Simulation summary

MnNi2Bi (P-3m1, No. 164) by r2SCAN+rVV10 → volume of the conventional unit cell 1125 Å³, number of atoms in the cell 72, volume per atom 15.62 Å³
UAuCu4 (F-43m, No. 216) by r2SCAN (remark: doubtful) → volume of the conventional unit cell (24 atoms) 359.6 Å³
Rb6TeSe5 (P31m, No. 157) by SevenNet-0+D3(BJ) (machine-learned potential) (remark: doubtful: it relaxed to a cell whose proportions differ from the given one's by over 8%) → unit-cell volume (Z = 1) 461.5 Å³
InAl31Sb16P16 (C2, No. 5) by HSEsol → volume of the conventional unit cell (128 atoms) 3099 Å³
Cd3MgS2Te2 (Pmm2, No. 25) by BLYP+D3 → unit cell volume 233.2 Å³, number of atoms in the cell 8
Ca3InAsO3 (P63/mmc, No. 194) by MACE-MPA-0 (machine-learned potential) → unit cell volume (16 atoms) 366.2 Å³
PtSeSO8 (Cm, No. 8) by r2SCAN+D3(BJ) → volume of the unit cell 299.4 Å³, number of formula units Z 2
Mn3Cu2Mg3 (Immm, No. 71) by PBEsol → unit cell volume 240.3 Å³, number of formula units Z 2, volume per atom 15.02 Å³